DFT results

With r²SCAN, we obtain for a (10-11) slab of Ba<sub>2</sub>LaFe<sub>3</sub>O<sub>9</sub> (space group P-3m1, No. 164) (terminated by Ba over O) a work function of 3.8 eV.
Calculations on Hf<sub>6</sub>AuAl<sub>2</sub> (space group P-62m, No. 189) with r²SCAN yield an interband ε2 (0.5 eV) of 46, an interband ε2 (0.75 eV) of 23, an interband ε2 (1 eV) of 18, an interband ε2 (1.25 eV) of 17, an interband ε2 (1.5 eV) of 19 and an interband ε2 (2 eV) of 24.
Calculations on Ga<sub>3</sub>PAsSb (space group P3m1, No. 156) with PET-MAD-S 1.6 (machine-learned potential) yield an energy of formation of -0.3 eV/atom.
With HSE06 with spin–orbit coupling, we obtain for the Zn<sub>0.8125</sub>Mg<sub>0.1875</sub>S<sub>0.3125</sub>Se<sub>0.6875</sub>/In<sub>0.3125</sub>Ga<sub>0.6875</sub>P<sub>0.9375</sub>Sb<sub>0.0625</sub> interface, (110) orientation, at the in-plane lattice constant of Ge (remark: this method failed a lab check: barrier for electrons) an electron barrier from the first layer into the second of 0.028 eV.
Calculations on scheelite-type SrMoO<sub>4</sub> with derived from the RPA on the volume (on r²SCAN's orbitals) yield a density by the RPA of 4.71 g/cm³. Experiment gives it a density of 4.662 g/cm³ (298 K).
With r²SCAN, we obtain for Zr<sub>6</sub>Fe<sub>2</sub>Zn (space group Immm, No. 71) a volume of 20 Å³/atom.
Calculations on interstitial Al in GaAl3N4 (space group Pmn21) (in the growth that favours it most) with r²SCAN with HSE06 band edges (remark: further charges may be stable) yield a formation energy with Fermi level in mid gap of 7.27 eV.
Calculations on Li<sub>3</sub>CaGa<sub>2</sub> (space group C2/m, No. 12) with r²SCAN yield a net moment of 0.0 μB/atom.
Calculations on MgZnTe<sub>2</sub> (space group Cm, No. 8) with r²SCAN+rVV10 yield a calculated band gap of 2.1 eV.
With r²SCAN, we obtain for Ag<sub>8</sub>Cr<sub>3</sub>O<sub>12</sub>I<sub>2</sub> (space group P6<sub>3</sub>/m, No. 176) a mean Bader basin volume (Ag) of 17.8 Å³, a mean Bader basin volume (Cr) of 7.2 Å³, a mean Bader basin volume (I) of 32.7 Å³ and a mean Bader basin volume (O) of 13.5 Å³.
Calculations on Y<sub>2</sub>CoZn (space group P2<sub>1</sub>/m, No. 11) with r²SCAN yield a resistivity times mean free path along worst axis of 45.5 ×10⁻¹⁶ Ω m².
With HSE06, we obtain for a vacancy on the P sublattice (VP) in Mg<sub>2</sub>Si<sub>2</sub>As<sub>3</sub>P (space group C2, No. 5) a transition level above valence band (+3/+1) of 0.16 eV, a transition level below conduction band (+3/+1) of 1.67 eV, a transition level above valence band (+1/0) of 0.85 eV, a transition level below conduction band (+1/0) of 0.99 eV, a transition level above valence band (0/-1) of 1.10 eV and a transition level below conduction band (0/-1) of 0.74 eV.
Calculations on SiSe<sub>2</sub> (space group P2<sub>1</sub>/c, No. 14) (for T = 300 K) with r²SCAN+rVV10 yield a lattice thermal conductivity of 2.5 W/(m K), an isotopically pure lattice thermal conductivity of 2.6 W/(m K), a lattice thermal conductivity in 100 nm grains of 1.9 W/(m K), a lattice thermal diffusivity of 1.8 mm²/s, an isochoric heat capacity of 1.38 MJ/(m³ K) and a heat capacity weighted anharmonic linewidth percent of frequency of 1.0.
With HSE06, we obtain for GaVO<sub>3</sub> (space group Pnma, No. 62) a calculated band gap of 2.6 eV.
Calculations on Si–P–Ba–O glass (18.2 at.% Si, 9.7 at.% P, 5.7 at.% Ba and 66.4 at.% O) with r²SCAN with HSE06's shift (remark: a learned potential made the glass) yield a calculated Tauc gap of 7.031 eV and a refractive index at 633 nm of 1.540.
Calculations on holes in TlVO<sub>3</sub> (space group Pbcm, No. 57) with r²SCAN with spin–orbit coupling yield a highest power factor over relaxation time (300 K) of 19 ×10¹⁰ W/(m K² s), a highest power factor over relaxation time (600 K) of 32 ×10¹⁰ W/(m K² s) and a highest power factor over relaxation time (900 K) of 34 ×10¹⁰ W/(m K² s).
Calculations on Ca4AuInN2 (calcium gold indium nitride) (space group Amm2) with r²SCAN yield a wavelength (dip in reflectance) of 580 nm and a reflectance (dip in reflectance) of 34 %.
Calculations on Ta7Al6 (space group R-3m) with r²SCAN yield an energy of formation of -0.2 eV/atom.
With r²SCAN+rVV10, we obtain for K<sub>5</sub>OBrCl<sub>2</sub> (space group Immm, No. 71) an energy above hull of 21 meV/atom, a cohesive energy of 3.13 eV/atom and a density of 2.24 g/cm³.
Calculations on Ir<sub>3</sub>PtB<sub>3</sub> (space group R-3, No. 148) with r²SCAN yield a states at the Fermi level per eV per atom of its element (Ir 5d) of 0.33, a states at the Fermi level per eV per atom of its element (Pt 5d) of 0.17 and a states at the Fermi level per eV per atom of its element (B 2p) of 0.12.
Calculations on intermetallic DyNi4Au (space group F-43m) with r²SCAN yield a states at the Fermi level of 0.82 per eV per atom.
With HSE06 with spin–orbit coupling, we obtain for electrons in AgHg2BS4 (space group Pmn21) a Seebeck coefficient at 300 K (doping 1e+18 per cm³) of -268 μV/K, a Seebeck coefficient at 300 K (doping 1e+19 per cm³) of -103 μV/K and a Seebeck coefficient at 300 K (doping 1e+20 per cm³) of -28 μV/K.
Calculations on Cs3GdF6 (space group I4/m) with HSE06 yield a calculated band gap of 7.7 eV.
With r²SCAN+U, we obtain for a (021) slab of SrW<sub>2</sub>O<sub>6</sub> (space group C2/m, No. 12) (terminated by O over O and W, from the bulk band edges) a surface ionization energy of 5.1 eV.
Calculations on Mg<sub>16</sub>GaAl<sub>12</sub> (space group R3m, No. 160) with r²SCAN yield a resistivity times mean free path along worst axis of 23.4 ×10⁻¹⁶ Ω m².
With HSE06 with spin–orbit coupling, we obtain for n-type conduction in BaLaAuO<sub>3</sub> (space group Cmcm, No. 63) a Seebeck coefficient at 600 K (doping 1e+18 per cm³) of -639 μV/K, a Seebeck coefficient at 600 K (doping 1e+19 per cm³) of -441 μV/K, a Seebeck coefficient at 600 K (doping 1e+20 per cm³) of -243 μV/K and a Seebeck coefficient at 600 K (doping 1e+21 per cm³) of -60 μV/K.
With r²SCAN+rVV10, we obtain for Fm-3m Co2FeSi(110) on Fm-3m Fe3Si(110) a work of separation of 5.23 J/m², a shortest distance across of 2.38 Å and a contact potential of 0.12 eV.
With r²SCAN+rVV10, we obtain for Ge–Bi–O glass (27.3 at.% Ge, 7.3 at.% Bi and 65.5 at.% O) (remark: a learned potential made the glass) a density of 4.90 g/cm³.
With r²SCAN+U shifted to the HSE06 gap, we obtain for NiGaCrO4 (space group Imma) a refractive index at 589 nm (along a) of 2.04, a refractive index at 589 nm (along b) of 2.07 and a refractive index at 589 nm (along c) of 2.08.
Calculations on Mn<sub>3</sub>Ge<sub>5</sub> (space group P-4n2, No. 118) with r²SCAN yield a density of 7.28 g/cm³.
With MEAM (force field), we obtain for VNi (space group Amm2) a volume of 13 Å³/atom.
With r²SCAN+rVV10, we obtain for Na<sub>3</sub>Np<sub>2</sub>SbTe<sub>6</sub> (space group C2/m, No. 12) an energy of formation of -1.1 eV/atom.